Task: estimate the HSE06 result for Al-adjacent fourfold vacancy in the HfO₂ lattice at a Δμ(O) of −2.1 eV.
Answer: energy depth of the first captured electron 1.69 eV, first-electron relaxation energy 1.42 eV and optical ionisation energy of the first captured electron 3.11 eV